First-principles data

Crystal, Space group, Functional, Remark, Result
BaSr5As4, C2/m, r²SCAN+rVV10 shifted to the HSE06 gap, -, "theoretical absorption edge offset above Eg 0.41 eV; direct-transition absorption onset at α = 10 × 10⁴ cm⁻¹ 1.93 eV; linear absorption coefficient (direct transitions, 589 nm) 17 per μm; theoretical maximum power conversion efficiency of a 0.5 μm thick solar cell from direct absorption 11.4 %"
Ag(HF2)2F2, C2/m, r²SCAN+rVV10 shifted to the HSE06 gap, -, "theoretical absorption edge offset above Eg 0.07 eV; direct-transition absorption onset at α = 10 × 10⁴ cm⁻¹ 2.74 eV; linear absorption coefficient (direct transitions, 589 nm) 0.00 per μm; theoretical maximum power conversion efficiency of a 0.5 μm thick solar cell from direct absorption 7.6 %"
Pm1 Rb2 Se4 Y1, "P2/m, #10", r²SCAN+rVV10 shifted to the HSE06 gap, 4f levels left out, "theoretical absorption edge offset above Eg 0.61 eV; direct-transition absorption onset at α = 10 × 10⁴ cm⁻¹ 3.44 eV; linear absorption coefficient (direct transitions, 589 nm) 0.00 per μm; theoretical maximum power conversion efficiency of a 0.5 μm thick solar cell from direct absorption 2.5 %"
Cu2 Si1 Te3, "Cc, #9", r²SCAN+rVV10 shifted to the HSE06 gap, -, "theoretical absorption edge offset above Eg 0.18 eV; direct-transition absorption onset at α = 10 × 10⁴ cm⁻¹ 1.37 eV; linear absorption coefficient (direct transitions, 589 nm) 23 per μm; theoretical maximum power conversion efficiency of a 0.5 μm thick solar cell from direct absorption 24.8 %"
Al2 As4 Ca3, "Pnnm, #58", r²SCAN shifted to the HSE06 gap, -, "theoretical absorption edge offset above Eg 0.34 eV; direct-transition absorption onset at α = 10 × 10⁴ cm⁻¹ 3.06 eV; linear absorption coefficient (direct transitions, 589 nm) 2.0 per μm; theoretical maximum power conversion efficiency of a 0.5 μm thick solar cell from direct absorption 19.4 %"
Bi1 In1 Pd2 Ti2, "I-42d, #122", r²SCAN shifted to the HSE06 gap, -, "theoretical absorption edge offset above Eg 0.32 eV; direct-transition absorption onset at α = 10 × 10⁴ cm⁻¹ 1.30 eV; linear absorption coefficient (direct transitions, 589 nm) 69 per μm; theoretical maximum power conversion efficiency of a 0.5 μm thick solar cell from direct absorption 17.0 %"
Cl12 La7 Mn1, "R-3, #148", r²SCAN+rVV10 shifted to the HSE06 gap, -, "theoretical absorption edge offset above Eg 0.01 eV; direct-transition absorption onset at α = 10 × 10⁴ cm⁻¹ 0.55 eV; linear absorption coefficient (direct transitions, 589 nm) 21 per μm; theoretical maximum power conversion efficiency of a 0.5 μm thick solar cell from direct absorption 15.0 %"
K2 Sn1 Te4 Zn1, "I-42m, #121", r²SCAN+rVV10 shifted to the HSE06 gap, -, "theoretical absorption edge offset above Eg 0.86 eV; direct-transition absorption onset at α = 10 × 10⁴ cm⁻¹ 2.36 eV; linear absorption coefficient (direct transitions, 589 nm) 0.61 per μm; theoretical maximum power conversion efficiency of a 0.5 μm thick solar cell from direct absorption 11.1 %"
Cl6 Ge1 Hg1 K2, "R3, #146", r²SCAN+rVV10 shifted to the HSE06 gap, -, "theoretical absorption edge offset above Eg 0.80 eV; direct-transition absorption onset at α = 10 × 10⁴ cm⁻¹ 2.61 eV; linear absorption coefficient (direct transitions, 589 nm) 0.00 per μm; theoretical maximum power conversion efficiency of a 0.5 μm thick solar cell from direct absorption 6.7 %"
Ag3Sc3TiS8, R-3m, r²SCAN shifted to the HSE06 gap, -, "theoretical absorption edge offset above Eg 0.16 eV; direct-transition absorption onset at α = 10 × 10⁴ cm⁻¹ 2.17 eV; linear absorption coefficient (direct transitions, 589 nm) 8.4 per μm; theoretical maximum power conversion efficiency of a 0.5 μm thick solar cell from direct absorption 24.4 %"
Li1 O4 Os1 Rb3, "C2/c, #15", r²SCAN shifted to the HSE06 gap, -, "theoretical absorption edge offset above Eg 0.09 eV; direct-transition absorption onset at α = 10 × 10⁴ cm⁻¹ 4.50 eV; linear absorption coefficient (direct transitions, 589 nm) 0.00 per μm; theoretical maximum power conversion efficiency of a 0.5 μm thick solar cell from direct absorption 5.1 %"
Br6 Ce1 Li2, "P-31m, #162", r²SCAN+rVV10 shifted to the HSE06 gap, -, "theoretical absorption edge offset above Eg 0.24 eV; direct-transition absorption onset at α = 10 × 10⁴ cm⁻¹ 2.89 eV; linear absorption coefficient (direct transitions, 589 nm) 0.00 per μm; theoretical maximum power conversion efficiency of a 0.5 μm thick solar cell from direct absorption 6.7 %"
BiCdSe2Br, C2/m, r²SCAN+rVV10 shifted to the HSE06 gap, -, "theoretical absorption edge offset above Eg 0.51 eV; direct-transition absorption onset at α = 10 × 10⁴ cm⁻¹ 2.76 eV; linear absorption coefficient (direct transitions, 589 nm) 0.029 per μm; theoretical maximum power conversion efficiency of a 0.5 μm thick solar cell from direct absorption 10.6 %"
2H-cuprous ferrite, -, r²SCAN+U shifted to the HSE06 gap, -, "theoretical absorption edge offset above Eg 0.15 eV; direct-transition absorption onset at α = 10 × 10⁴ cm⁻¹ 2.11 eV; linear absorption coefficient (direct transitions, 589 nm) 7.8 per μm; theoretical maximum power conversion efficiency of a 0.5 μm thick solar cell from direct absorption 21.0 %"
Cs3 La2 Pu1 Se6, "C2/m, #12", r²SCAN+rVV10 shifted to the HSE06 gap, -, "theoretical absorption edge offset above Eg 0.67 eV; direct-transition absorption onset at α = 10 × 10⁴ cm⁻¹ 4.07 eV; linear absorption coefficient (direct transitions, 589 nm) 0.00 per μm; theoretical maximum power conversion efficiency of a 0.5 μm thick solar cell from direct absorption 2.8 %"
Ag2 Hg1 Np1 O6, "P-1, #2", r²SCAN shifted to the HSE06 gap, -, "theoretical absorption edge offset above Eg 0.13 eV; direct-transition absorption onset at α = 10 × 10⁴ cm⁻¹ 0.94 eV; linear absorption coefficient (direct transitions, 589 nm) 14 per μm; theoretical maximum power conversion efficiency of a 0.5 μm thick solar cell from direct absorption 23.7 %"
Ag1 F8 Ga1 Hg2, "C2/m, #12", r²SCAN shifted to the HSE06 gap, -, "theoretical absorption edge offset above Eg 0.30 eV; direct-transition absorption onset at α = 10 × 10⁴ cm⁻¹ 5.56 eV; linear absorption coefficient (direct transitions, 589 nm) 1.7 per μm; theoretical maximum power conversion efficiency of a 0.5 μm thick solar cell from direct absorption 17.2 %"
ordered Hf0.5Zr0.5Se2, "C2/m, #12", r²SCAN+rVV10 shifted to the HSE06 gap, -, "theoretical absorption edge offset above Eg 0.94 eV; direct-transition absorption onset at α = 10 × 10⁴ cm⁻¹ 2.06 eV; linear absorption coefficient (direct transitions, 589 nm) 12 per μm; theoretical maximum power conversion efficiency of a 0.5 μm thick solar cell from direct absorption 14.5 %"
MgHgS2, P-4m2, r²SCAN shifted to the HSE06 gap, -, "theoretical absorption edge offset above Eg 0.03 eV; direct-transition absorption onset at α = 10 × 10⁴ cm⁻¹ 3.24 eV; linear absorption coefficient (direct transitions, 589 nm) 0.85 per μm; theoretical maximum power conversion efficiency of a 0.5 μm thick solar cell from direct absorption 19.7 %"
C13H8BrClFNO, P-1, r²SCAN+rVV10 shifted to the HSE06 gap, -, "theoretical absorption edge offset above Eg 0.05 eV; direct-transition absorption onset at α = 10 × 10⁴ cm⁻¹ 3.04 eV; linear absorption coefficient (direct transitions, 589 nm) 0.00 per μm; theoretical maximum power conversion efficiency of a 0.5 μm thick solar cell from direct absorption 3.9 %"
As1 Ba2 Bi1 Mg1, "Cmc21, #36", r²SCAN+rVV10 shifted to the HSE06 gap, -, "theoretical absorption edge offset above Eg 0.27 eV; direct-transition absorption onset at α = 10 × 10⁴ cm⁻¹ 2.01 eV; linear absorption coefficient (direct transitions, 589 nm) 14 per μm; theoretical maximum power conversion efficiency of a 0.5 μm thick solar cell from direct absorption 20.7 %"
S6 Sc2 Tl3 V1, "C2/m, #12", r²SCAN shifted to the HSE06 gap, -, "theoretical absorption edge offset above Eg 0.26 eV; direct-transition absorption onset at α = 10 × 10⁴ cm⁻¹ 3.19 eV; linear absorption coefficient (direct transitions, 589 nm) 1.4 per μm; theoretical maximum power conversion efficiency of a 0.5 μm thick solar cell from direct absorption 23.0 %"
C30H30CoN4O10, "P-1, #2", r²SCAN+rVV10 shifted to the HSE06 gap, -, "theoretical absorption edge offset above Eg 0.53 eV; direct-transition absorption onset at α = 10 × 10⁴ cm⁻¹ 3.32 eV; linear absorption coefficient (direct transitions, 589 nm) 0.00 per μm; theoretical maximum power conversion efficiency of a 0.5 μm thick solar cell from direct absorption 3.8 %"
C18H12Cl4, "P21/c, #14", r²SCAN+rVV10 shifted to the HSE06 gap, -, "theoretical absorption edge offset above Eg 0.00 eV; direct-transition absorption onset at α = 10 × 10⁴ cm⁻¹ 2.38 eV; linear absorption coefficient (direct transitions, 589 nm) 0.00 per μm"